Compound & Symmetry & Theory & Result \\
\hline
La8Ir2In & C2/m & r²SCAN & quadrupole coupling size (In) 68.9 MHz; highest NQR line (In) 10.8 MHz \\
CaCoGa2 & Cmcm & r²SCAN & quadrupole coupling size (Co) 22.7 MHz; highest NQR line (Co) 4.62 MHz; field gradient Vzz (Ga) 8.40 ×10²¹ V/m²; field gradient's asymmetry (Ga) 0.03; quadrupole coupling size (Ga) 34.7 MHz; highest NQR line (Ga) 17.4 MHz \\
Ba1 Pt2 Sb2 & C2/m & r²SCAN+rVV10 & quadrupole coupling size (Sb) 295 MHz; highest NQR line (Sb) 86.1 MHz \\
Ca2 Pt4 Sb3 Zn1 & P-4m2 & r²SCAN & quadrupole coupling size (Zn) 4.80 MHz; highest NQR line (Zn) 1.44 MHz \\
Al1 Cl1 O1 & Pmmn & r²SCAN+rVV10 & quadrupole coupling size (O) 1.09 MHz; highest NQR line (O) 0.293 MHz; field gradient Vzz (Cl) -9.37 ×10²¹ V/m²; field gradient's asymmetry (Cl) 0.18; quadrupole coupling size (Cl) 18.5 MHz; highest NQR line (Cl) 9.31 MHz \\
Ca3 Mn1 Ni1 O6 & R-3c & r²SCAN+U & quadrupole coupling size (Ni) 18.2 MHz; highest NQR line (Ni) 9.09 MHz; field gradient Vzz (Mn) -0.37 ×10²¹ V/m²; field gradient's asymmetry (Mn) 0.00; quadrupole coupling size (Mn) 2.93 MHz; highest NQR line (Mn) 0.878 MHz \\
Sc(HCO2)3 & R-3c & r²SCAN+rVV10 & quadrupole coupling size (H) 0.178 MHz; highest NQR line (H) 0.136 MHz; field gradient Vzz (C) 4.54 ×10²¹ V/m²; field gradient's asymmetry (C) 0.66; field gradient Vzz (O) -12.6 ×10²¹ V/m²; field gradient's asymmetry (O) 0.61 \\
Ga2 Mg8 Zn1 & C2/m & r²SCAN & quadrupole coupling size (Ga) 9.35 MHz; highest NQR line (Ga) 5.30 MHz \\
B2 C1 Fe2 Y2 & C2/m & r²SCAN & quadrupole coupling size (B) 1.09 MHz; highest NQR line (B) 0.624 MHz; field gradient Vzz (C) -2.17 ×10²¹ V/m²; field gradient's asymmetry (C) 0.45 \\
Ba1 Co1 F8 Sr2 & P2/m & r²SCAN+U & quadrupole coupling size (Sr) 22.2 MHz; highest NQR line (Sr) 3.70 MHz; field gradient Vzz (Co) 6.35 ×10²¹ V/m²; field gradient's asymmetry (Co) 0.06; quadrupole coupling size (Co) 64.5 MHz; highest NQR line (Co) 13.8 MHz \\
RbGd(SO4)2·H2O & P2_1/c & r²SCAN & quadrupole coupling size (Gd) 124 MHz; highest NQR line (Gd) 69.5 MHz \\
Mg1 Np2 Rb2 Se6 & C2/m & r²SCAN+rVV10 & quadrupole coupling size (Mg) 0.855 MHz; highest NQR line (Mg) 0.252 MHz \\
Dy1 Pd1 Sb1 & P6_3mc & r²SCAN & quadrupole coupling size (Sb) 88.8 MHz; highest NQR line (Sb) 26.6 MHz \\
Co2 Hf1 Nb4 Se12 & C2/m & r²SCAN+rVV10 & quadrupole coupling size (Hf) 2805 MHz; highest NQR line (Hf) 596 MHz \\
C7H8N2OS & P2_1/c & r²SCAN+rVV10 & quadrupole coupling size (S) 28.0 MHz; highest NQR line (S) 14.7 MHz \\
Nb2 O8 Zn1 Zr1 & P2 & r²SCAN & quadrupole coupling size (Zr) 24.4 MHz; highest NQR line (Zr) 7.22 MHz \\
Pd2 Pt5 Ti1 & Pbam & r²SCAN & quadrupole coupling size (Pd) 43.9 MHz; highest NQR line (Pd) 13.1 MHz \\
Ga1 P1 S1 Zn1 & R3m & r²SCAN & quadrupole coupling size (Ga) 26.8 MHz; highest NQR line (Ga) 13.4 MHz; field gradient Vzz (P) -2.09 ×10²¹ V/m²; field gradient's asymmetry (P) 0.00; field gradient Vzz (S) 2.88 ×10²¹ V/m²; field gradient's asymmetry (S) 0.00 \\
F11 Na1 Zn1 Zr2 & C2/m & r²SCAN & quadrupole coupling size (Zn) 3.68 MHz; highest NQR line (Zn) 1.08 MHz; field gradient Vzz (Zr) -5.76 ×10²¹ V/m²; field gradient's asymmetry (Zr) 0.94; quadrupole coupling size (Zr) 24.5 MHz; highest NQR line (Zr) 6.55 MHz \\
Al4 Ni2 Pt1 Ru1 & R-3m & r²SCAN & quadrupole coupling size (Ru) 48.5 MHz; highest NQR line (Ru) 14.6 MHz \\
S6 Ti1 V2 & C2/m & r²SCAN+rVV10 & quadrupole coupling size (V) 5.22 MHz; highest NQR line (V) 1.11 MHz \\
NaBaRh4P4 & Cmmm & r²SCAN & quadrupole coupling size (Ba) 35.9 MHz; highest NQR line (Ba) 18.4 MHz; field gradient Vzz (Rh) 2.57 ×10²¹ V/m²; field gradient's asymmetry (Rh) 0.67 \\
Hf3 N8 Sc4 Ti1 & R-3m & r²SCAN & quadrupole coupling size (Ti) 2.09 MHz; highest NQR line (Ti) 0.448 MHz \\
Al1 Bi1 Se3 & Ama2 & r²SCAN+rVV10 & quadrupole coupling size (Al) 7.19 MHz; highest NQR line (Al) 2.09 MHz \\